DFT results

1. UAs2 (uranium diarsenide) (#129): r2SCAN+rVV10 magnetic moment per formula unit 0.00 μB
2. Fe3Ta4 (#191): DFT-PBEsol magnetic moment per formula unit 3.91 μB
3. Ni2Co7Y3 (#166): DFT (r2SCAN) magnetic moment per formula unit 9.95 μB
4. MnLu2Si4 (#38): DFT (r2SCAN) magnetic moment per formula unit 0.00 μB
5. LaTi2In3 (P4/mmm): rMS-RPBEl (remark: another spin order may be lower) magnetic moment per formula unit 1.77 μB
6. UCdNa2Br8 (#10): r2SCAN+U magnetic moment per formula unit 2.00 μB
7. Bi2O2S (bismuth oxysulphide) (#139): r2SCAN+rVV10 magnetic moment per formula unit 0.00 μB
8. PuMg2Cs3Br9 (#164): r2SCAN+U magnetic moment per formula unit 6.0 μB
9. TlYO3 (R3c): hybrid DFT (HSE06) magnetic moment per formula unit 0.00 μB
10. TiMnLa2S6 (#14): DFT (r2SCAN) magnetic moment per formula unit 0.00 μB
11. rhombohedral chromium trichloride: r2SCAN+rVV10 magnetic moment per formula unit 3.0 μB
12. Al5Zr2Ge (#65): DFT-PBEsol magnetic moment per formula unit 0.00 μB